According to r2SCAN, orthorhombic AsO5Ta in Cmc2_1 has a maximum electromechanical coupling coefficient k_t² of 0.4 %, a piezoelectric charge coefficient d33 along the direction of its maximum of 2.4 pC/N, a maximum longitudinal piezoelectric constant e33 of 0.28 C/m², a maximum e31,f of 0.31 C/m², a highest longitudinal piezoelectric g constant of 16.8 mV m/N and a max. harvester FoM e31,f²/ε of 0.5 GPa.

According to r2SCAN+U, with HSE06's ε∞, rhombohedral LaCr3(BO3)4 (lanthanum chromium borate) in R32 has a maximum electromechanical coupling coefficient k_t² of 1.8 %, a highest longitudinal piezoelectric g constant of 66.0 mV m/N, a max. harvester FoM e31,f²/ε of 19.0 GPa and a highest piezoelectric coupling k² for thickness-shear vibration of 9.0 %.